DFT results

* Li2PtCl6 (space group Fm-3m): DFT (LDA) volume of the conventional unit cell (Z = 4) 781.1 Å³
* AuHf2 (space group I4/mmm, tetragonal): PET-MAD-S 1.6 (machine-learned potential) cell volume (6 atoms) 121.5 Å³
* Al2CuSc (space group C2/m, monoclinic): DFT-HSE06 unit cell volume 131.6 Å³, number of formula units Z 2, volume per atom 16.45 Å³
* GaZnMg2Sr (space group I4mm, tetragonal): SOGGA11 cell volume 265.4 Å³, number of formula units Z 2, volume per atom 26.54 Å³
* Sn2Si2Ge3C (space group R3m): PET-OMAD-S (machine-learned potential) conventional cell volume (hexagonal axes, Z = 3) 512.3 Å³, volume per atom 21.34 Å³
* HfPtS4 (space group P2/m): r2SCAN+rVV10 cell volume 123.6 Å³, number of formula units Z 1
* chalcopyrite CdSiAs2 (space group I-42d): PET-OMAD-S (machine-learned potential) conventional cell volume 379.8 Å³, number of atoms in the cell 16
* SrAgBi (space group Cmc21): PET-MAD-S 1.6 (machine-learned potential) unit cell volume (Z = 4) 360.5 Å³, volume per atom 30.05 Å³
* AuPdPtTi (space group I-4m2, tetragonal): DFT-PBEsol volume of the conventional unit cell (8 atoms) 121.3 Å³
* TiIrTe4 (space group P2/m): r2SCAN+rVV10 volume of the unit cell (6 atoms) 160.7 Å³
* RuHfPb2O6 (space group C2/m, monoclinic): DFT-PBE cell volume V 267.0 Å³, number of atoms in the cell 20, volume per atom 13.35 Å³
* Sn3GeSi2 (space group Imm2, orthorhombic): DFT-HSE06 cell volume (12 atoms) 330.8 Å³
* NiCoSi4 (space group P4/mmm, tetragonal): GFN1-xTB (tight binding) cell volume (Z = 1) 84.96 Å³
* SnO (space group Cmce, orthorhombic): rVV10 unit-cell volume 300.4 Å³, number of atoms in the cell 16, volume per atom 18.77 Å³
* CaTbMn2O6 (space group Pmn21): PBE+U unit cell volume (Z = 2) 224.8 Å³
* Th2S3F2 (space group Ia-3d, cubic): DFT-r2SCAN cell volume (56 atoms) 1174 Å³